First-principles data

According to r²SCAN, Ti2MoRu in P4/mmm, tetragonal has a dNN(Ti–Mo) of 2.69 Å and a dNN(Ti–Ru) of 2.69 Å.
At the r²SCAN level, TlNiPu2S4 in Cmcm, orthorhombic shows a dNN(Ni–S) of 2.28 Å, a dNN(Pu–S) of 2.71 Å and a dNN(Tl–S) of 3.25 Å.